DFT results

According to r2SCAN+rVV10, RbHoCdBr6 (P-31c) has a mean atomic volume of 36.1 Å³/atom.
According to HSE06, the (0 0 1) face of Li2TiF6 (lithium hexafluorotitanate) (P42/mnm) (LiF2 termination above TiF2, from the bulk band edges) has a CBM depth below vacuum of 3.14 eV.
According to r2SCAN, Al2Ir2Mg (P4/mbm) (remark: elastically unstable) has a second-order elastic constant C11 of 196 GPa, a second-order elastic constant C12 of 226 GPa, a second-order elastic constant C13 of 84.9 GPa, a second-order elastic constant C33 of 434 GPa, a second-order elastic constant C44 of 87.9 GPa and a second-order elastic constant C66 of 51.7 GPa.
At the r2SCAN level, BiRh2Ca5 (I4/mcm) shows an occupation n_4d per Rh atom of 9.0, a Rh 4d-band center vs. EF (occupied states) of -1.78 eV, an occupation n_6s per Bi atom of 1.9, a Bi 6s-band center vs. EF (occupied states) of -10.99 eV, an occupation n_6p per Bi atom of 4.8 and a Bi 6p-band center vs. EF (occupied states) of -2.45 eV.
According to r2SCAN, ordered Nb3Ga0.5Al0.5 (Pm-3) has a density ρ of 7.85 g/cm3.
According to PBEsol, CuIrLa (P-6m2) has a minimum optical phonon frequency ω_min at the Γ point (imaginary modes negative) of 84.14 1/cm, a phonon contribution to the basal-plane electrical resistivity at 300 K of 34.96 uOhm cm, a ρc (phonon-limited, 300 K) of 54.97 uOhm cm, a dimensionless electron–phonon coupling λel-ph of 0.401 and an electronic mean free path at T = 300 K of 4.868 nm.
At the r2SCAN+rVV10 level, C16H24N2NiO10S2 (P-1) shows an energy above hull (E_hull) of 222 meV/atom, a cohesion energy of 4.58 eV/atom and a density ρ of 1.71 g/cm3.
At the r2SCAN level, Sc4BBi2 (I4/mmm) shows an occupation n_3d per Sc atom of 1.8, a Sc 3d-band center vs. EF (occupied states) of -2.26 eV, an occupation n_2p per B atom of 2.8, a B 2p-band center vs. EF (occupied states) of -2.19 eV, an occupation n_6s per Bi atom of 1.7 and a Bi 6s-band center vs. EF (occupied states) of -11.62 eV.